Simulation summary

DFT-PBEsol run on CdPdAu6 (space group I4/mmm), pressurized to 6 GPa (remark: without LO-TO splitting) finished: highest-frequency Γ mode without LO–TO splitting = 179 cm⁻¹
r²SCAN + spin-orbit coupling run on Cu2MnSb (space group P4/mmm) finished: magnetocrystalline anisotropy constant = 1.23 MJ/m³, magnetic anisotropy energy (MAE) = 0.47 meV per magnetic atom